crystal & symmetry & system & method & 600 K Seebeck coefficient when doped to 1e+18 carriers per cubic centimeter [uV/K] & 600 K Seebeck coefficient when doped to 1e+19 carriers per cubic centimeter [uV/K] & 600 K Seebeck coefficient when doped to 1e+20 carriers per cubic centimeter [uV/K] & 600 K Seebeck coefficient when doped to 1e+21 carriers per cubic centimeter [uV/K] \\
\hline
C14H12CdN8S2 & P-1 & holes & HSE06+SOC & 667 & 468 & 270 & 70 \\